Calculated properties

Q: What does r2SCAN give for AlTlZnSe₂STe (P1)?
A: The conventional cell volume (Z = 1) is 189.6 Å³.

Q: What does PBEsol give for fcc Co?
A: The volume of the conventional unit cell is 42.01 Å³ and the number of atoms in the cell is 4.

Q: What does r2SCAN give for YbAu2In (Fm-3m)?
A: The cell volume is 334.9 Å³ and the number of formula units Z is 4.

Task: estimate the r2SCAN-L result for WMoBaK₂O₈ (R3m).
Answer: cell volume (hexagonal axes, Z = 3) 669.3 Å³

Q: What does r2SCAN give for MgCa₂ (Cmcm)?
A: The unit cell volume (Z = 4) is 423.6 Å³.

Q: What does PBEsol give for Al₅Co₄Nb (P4/mmm)?
A: The unit cell volume (10 atoms) is 122.5 Å³.

Q: What does r2SCAN+SOC give for TlAgS (Pnma)?
A: The unit-cell volume (12 atoms) is 290.6 Å³.

Q: What does r2SCAN+U give for MoIn₂O₅ (Cc)?
A: The cell volume V (Z = 4) is 408.6 Å³.